formula; functional; result
Pt3Si (110) (C2/m) on Y4C5 (110) (Pbam); r2SCAN+rVV10; "interface separation energy 2.76 J m-2; minimum atom–atom distance between film and substrate 2.03 angstrom; work function difference (Pt3Si minus Y4C5) 1.83 eV"
half-Heusler PdMgSb; r2SCAN+SOC; DOS within ~0.4 eV of EF 0.382 states/eV per atom